formula, space group, case, method, result, observed
AlPS₄, #23, -, "r2SCAN+rVV10, averaged at 300 K", mean hole mass 1.982 mₑ, -
GdLuMn₂I, #186, -, r2SCAN+rVV10, shear modulus 32.9 GPa; Young's modulus 80 GPa, -
EuCd₂Ag₃, #65, -, SevenNet-0 (machine-learned potential), shear modulus (Hill average) 19.07 GPa; Young's modulus (Hill average) 51.81 GPa; Poisson's ratio (Hill average) 0.358; longitudinal speed of sound in a polycrystal 3.226 km/s; transverse speed of sound in a polycrystal 1.517 km/s; elastic Debye temperature 177.8 K, -
ordered InSiTe₁.₅Se₁.₅, #146, -, rev-vdW-DF2, calculated band gap 0.10 eV, -
CuAu-ordered GaP₀.₅As₀.₅, #115, -2% (001) biaxial strain, GFN1-xTB (tight binding), "energy relative to the unstrained cell 6.182 meV/atom; mean in-plane stress, positive in tension -2.157 GPa", -
TeI₂, #12, -, "r2SCAN+rVV10, averaged at 300 K", mean hole mass 0.91 mₑ, -
smithsonite (ZnCO3), R-3c, -, HSE06@PBE, calculated smallest direct gap 6.875 eV, -
Zn₂P₂S₆, #12, -, r2SCAN+rVV10, density 3.23 g/cm³; energy above competing phases -3 meV/atom; cohesive energy 3.42 eV/atom, "density = 3.207 g/cm³ (monoclinic, calculated from X-ray cell)"
NaSiH₃, #160, -, r²SCAN, density 1.24 g/cm³; cohesive energy 2.60 eV/atom, -
SmTlPb2, P4/mmm, -, the free ion's multiplets, free f ion's effective moment at 300 K 1.6 μB, -
Hg₇P₄Cl₆, #205, -, r2SCAN+rVV10, net moment 0.00 μB/atom, -
Fe₈As, #139, -, r²SCAN, density 7.91 g/cm³; energy above competing phases 35 meV/atom; cohesive energy 4.47 eV/atom; states at Fermi level 0.63 per eV per atom, -